Calculated properties

With r2SCAN shifted to the HSE06 gap, we obtain for TlSrRhF6 (Imma) a refractive index extrapolated to infinite wavelength of 1.67, an ion-clamped dielectric constant of 2.80, a RI at 589 nm of 1.70, an optical anisotropy Δn in the long-wavelength limit of 0.019, an optical birefringence at 589 nm of 0.041 and an Abbe no. of 29.

Calculations on BeSiAsP (Cc) with derived from r2SCAN and from AFQMC on cohesion (with the RPA's size correction) yield an AFQMC cohesive energy density of 0.229 eV/Å³.

Calculations on LaTh3Bi4 (Cmmm) with r2SCAN+rVV10 yield a calculated E_g of 0.0 eV.

With r2SCAN, we obtain for Sr3Ta2O8 (C2/c) an E above hull of 68 meV per atom, an atomization energy per atom of 6.63 eV atom⁻¹, a volumetric mass density of 6.28 g/cm3 and an energy of formation including the spin-orbit interaction of -3.238 eV atom⁻¹.

With r2SCAN, we obtain for TmAgPb (P-62m) a CIELAB lightness L* of 77, a CIELAB a* of -1, a yellowness (b*) of -2 and a C* of 3.

With r2SCAN, we obtain for YAg2In (P63/mmc) an orbital-resolved DOS at E_F for Y 4d (eV⁻¹ per Y atom) of 1.15, an orbital-resolved DOS at E_F for Ag 4d (eV⁻¹ per Ag atom) of 0.070, an orbital-resolved DOS at E_F for In 5s (eV⁻¹ per In atom) of 0.025 and an orbital-resolved DOS at E_F for In 5p (eV⁻¹ per In atom) of 0.62.

With PBE0, we obtain for MgCd2Zn4O7 (Cm) an atomic volume of 11 Å³/atom.

With r2SCAN, we obtain for Ca2Co5Ge4 (Fmmm) an atomic volume of 16 Å³/atom.

With PBEsol, we obtain for Rb2In3 (I4/mmm) an atomic volume of 37 Å³/atom.

Calculations on Ga3Al3N4Sb2 (P3m1) with MACE-MPA-0 (machine-learned potential) yield a lowest zone-center optical phonon frequency (negative if imaginary) of 18.33 1/cm.

Calculations on SrAg2SeTe (P3m1) with PET-OMAD-S (machine-learned potential) yield an atomic volume of 26 Å³/atom.

Calculations on a Cl–P defect pair (Cl_{Te}–P_{Te}) in zinc telluride (ZnTe) with r2SCAN (remark: the host may rearrange around Cl_Te–P_Te(-2); the host may rearrange around Cl_Te(-1)) yield a pair binding energy for Cl_{Te}⁻ + P_{Te}⁻ → (Cl_{Te}-P_{Te})²⁻ (isolated defects minus complex) of -0.12 eV.

With r2SCAN, we obtain for Nb2Pd3 (Immm) (+3% strain along the [010] axis, no transverse cell relaxation) a lowest zone-center optical phonon frequency (negative if imaginary) of 77.74 1/cm.

Calculations on RbAgSnTe3 (P21/m) with r2SCAN+rVV10 yield a Sn 5p PDOS per atom integrated over occupied states of 2.2, a Te 5s PDOS per atom integrated over occupied states of 1.8, a normalized first moment of the occupied Te 5s projected density of states about E_F of -10.96 eV, a Te 5p PDOS per atom integrated over occupied states of 4.6 and a normalized first moment of the occupied Te 5p projected density of states about E_F of -2.23 eV.

Calculations on neutral interstitial W (W_{i}) in Ta2NbWC2 (P3m1) (simulation box of 24 atoms) with HISS yield a D(E) averaged from about 0.4 eV below to about 0.4 eV above E_F of 0.318 states/eV per atom.

With Boltzmann equation in the hybrid HSE06, we obtain for AgIn2SbTe2 (I-4m2) a κ_C/(κ_P + κ_C) at room temperature (phonon BTE, HSE06) of 2.14 %, a max-to-min anisotropy ratio of the phonon thermal conductivity at room temperature from HSE06 BTE calculations of 1.64, a lowest principal lattice thermal conductivity (LTC) at room temperature from an HSE06 phonon BTE calculation of 2.16 W/(m K), a mean relative phonon linewidth at room temperature (HSE06) of 3.0 % and a directionally averaged HSE06 κ_L at room temperature of 3.07 W/(m K).

With r2SCAN+rVV10, we obtain for the cubic Mo3Ga(111)/hexagonal Ru(0001) interface an ideal work of separation (W_sep) of 5.09 J/m^2, a shortest distance across the interface of 2.49 Å and a junction contact potential of -1.10 eV.

Calculations on the orthorhombic BiTi8O7(010)/TiSi2-type RuAl2(001) interface with r2SCAN+rVV10 (remark: this method failed a lab check: work of separation) yield an ideal work of separation (W_sep) of 2.33 J/m^2.

Calculations on Co3InGe2 (P6/mmm) with r2SCAN yield a d(log moment)/d(log volume) of 3.49 and a bulk modulus −V(∂P/∂V) of 133 GPa.

With PBEsol, we obtain for Pb2CrWO6 (Fm-3m) (+0.8% uniaxial strain along [110]) a net magnetic moment μ of 0.2 Bohr magnetons per atom.

With HSE06, we obtain for a (100)-oriented surface of zircon-type lanthanum vanadate (outermost layer O, subsurface LaVO2, from the bulk band edges) a surface electron affinity of 3.7 eV.

With HSE06 with spin–orbit coupling, we obtain for hole carriers in AgIn(SeO4)2 (C2/m) (remark: The holes are so heavy that they may hop rather than move in bands, which the calculation assumes) a 900 K Seebeck coefficient when doped to 1e+18 carriers per cubic centimeter of 807 uV/K, a 900 K Seebeck coefficient when doped to 1e+19 carriers per cubic centimeter of 609 uV/K, a 900 K Seebeck coefficient when doped to 1e+20 carriers per cubic centimeter of 410 uV/K and a 900 K Seebeck coefficient when doped to 1e+21 carriers per cubic centimeter of 208 uV/K.

Calculations on KTaCl6 (C2/c) with r2SCAN+rVV10 yield an elastic constant C44 of 7.1 GPa, an elastic constant C55 of 6.4 GPa, an elastic constant C66 of 7.4 GPa, an elastic constant C15 of -0.1 GPa, an elastic constant C25 of -0.7 GPa and an elastic constant C35 of 1.5 GPa.

With r2SCAN, we obtain for Pd2PtGe (P4/mmm) a density of states at the Fermi level of 0.25 per eV per atom.